{"compound": "ZrBr3", "space_group": "P63/mcm", "method": "r²SCAN+rVV10 shifted to the HSE06 gap", "direct optical absorption onset E_onset at 10 μm⁻¹ [eV]": 1.03, "ideal solar cell efficiency for a 0.5 μm thick absorber with direct absorption only [%]": 24.2}
{"compound": "K6SrI8", "space_group": "Fm-3m", "method": "r²SCAN shifted to the HSE06 gap + SOC", "direct optical absorption onset E_onset at 10 μm⁻¹ [eV]": 5.56, "linear absorption coefficient (direct transitions, 589 nm) [per μm]": 0.00, "ideal solar cell efficiency for a 0.5 μm thick absorber with direct absorption only [%]": 0.0}
{"compound": "ZrW2O8", "space_group": "P2_13", "method": "r²SCAN shifted to the HSE06 gap", "direct optical absorption onset E_onset at 10 μm⁻¹ [eV]": 5.30, "linear absorption coefficient (direct transitions, 589 nm) [per μm]": 0.00, "ideal solar cell efficiency for a 0.5 μm thick absorber with direct absorption only [%]": 0.0}
{"compound": "Li6SnI8", "space_group": "Fm-3m", "method": "r²SCAN+rVV10 shifted to the HSE06 gap", "direct optical absorption onset E_onset at 10 μm⁻¹ [eV]": 3.51, "linear absorption coefficient (direct transitions, 589 nm) [per μm]": 0.00, "ideal solar cell efficiency for a 0.5 μm thick absorber with direct absorption only [%]": 1.4}
{"compound": "Li6MgBr2Cl6", "space_group": "Fm-3m", "method": "r²SCAN shifted to the HSE06 gap", "direct optical absorption onset E_onset at 10 μm⁻¹ [eV]": 7.89, "linear absorption coefficient (direct transitions, 589 nm) [per μm]": 0.00, "ideal solar cell efficiency for a 0.5 μm thick absorber with direct absorption only [%]": 0.0}
{"compound": "Bi2Ti2O7", "space_group": "Fd-3m", "method": "r²SCAN shifted to the HSE06 gap", "direct optical absorption onset E_onset at 10 μm⁻¹ [eV]": 4.03, "linear absorption coefficient (direct transitions, 589 nm) [per μm]": 0.00, "ideal solar cell efficiency for a 0.5 μm thick absorber with direct absorption only [%]": 0.1}
{"compound": "PuS2Cl2", "space_group": "C2/m", "method": "r²SCAN+rVV10 shifted to the HSE06 gap", "direct optical absorption onset E_onset at 10 μm⁻¹ [eV]": 1.75, "ideal solar cell efficiency for a 0.5 μm thick absorber with direct absorption only [%]": 29.2}
{"compound": "BaPbOsO6", "space_group": "P312", "method": "r²SCAN shifted to the HSE06 gap + SOC", "direct optical absorption onset E_onset at 10 μm⁻¹ [eV]": 1.18, "ideal solar cell efficiency for a 0.5 μm thick absorber with direct absorption only [%]": 28.1}
{"compound": "C14H17BF2N4", "space_group": "P-1", "method": "r²SCAN+rVV10 shifted to the HSE06 gap", "direct optical absorption onset E_onset at 10 μm⁻¹ [eV]": 1.44}
{"compound": "Cs2NaErF6", "space_group": "Fm-3m", "method": "r²SCAN shifted to the HSE06 gap", "direct optical absorption onset E_onset at 10 μm⁻¹ [eV]": 10.11, "linear absorption coefficient (direct transitions, 589 nm) [per μm]": 0.00, "ideal solar cell efficiency for a 0.5 μm thick absorber with direct absorption only [%]": 0.0}
{"compound": "Rb2KYF6", "space_group": "Fm-3m", "method": "r²SCAN shifted to the HSE06 gap", "direct optical absorption onset E_onset at 10 μm⁻¹ [eV]": 9.34, "linear absorption coefficient (direct transitions, 589 nm) [per μm]": 0.00, "ideal solar cell efficiency for a 0.5 μm thick absorber with direct absorption only [%]": 0.0}
{"compound": "Cs2NaCuF6", "space_group": "Fm-3m", "method": "r²SCAN shifted to the HSE06 gap", "direct optical absorption onset E_onset at 10 μm⁻¹ [eV]": 4.64, "linear absorption coefficient (direct transitions, 589 nm) [per μm]": 0.00, "ideal solar cell efficiency for a 0.5 μm thick absorber with direct absorption only [%]": 0.0}
{"compound": "Cs2PtH6", "space_group": "Fm-3m", "method": "r²SCAN shifted to the HSE06 gap", "direct optical absorption onset E_onset at 10 μm⁻¹ [eV]": 5.29, "linear absorption coefficient (direct transitions, 589 nm) [per μm]": 0.00, "ideal solar cell efficiency for a 0.5 μm thick absorber with direct absorption only [%]": 0.0}
{"compound": "Sr2IrTaO6", "space_group": "Fm-3m", "method": "r²SCAN shifted to the HSE06 gap", "direct optical absorption onset E_onset at 10 μm⁻¹ [eV]": 4.66, "linear absorption coefficient (direct transitions, 589 nm) [per μm]": 0.00, "ideal solar cell efficiency for a 0.5 μm thick absorber with direct absorption only [%]": 0.1}
{"compound": "Zr2I3Cl3", "space_group": "Amm2", "method": "r²SCAN+rVV10 shifted to the HSE06 gap", "direct optical absorption onset E_onset at 10 μm⁻¹ [eV]": 0.98, "ideal solar cell efficiency for a 0.5 μm thick absorber with direct absorption only [%]": 24.6}
{"compound": "LiBaCl3", "space_group": "Pm-3m", "method": "r²SCAN shifted to the HSE06 gap", "direct optical absorption onset E_onset at 10 μm⁻¹ [eV]": 6.77, "linear absorption coefficient (direct transitions, 589 nm) [per μm]": 0.00, "ideal solar cell efficiency for a 0.5 μm thick absorber with direct absorption only [%]": 0.0}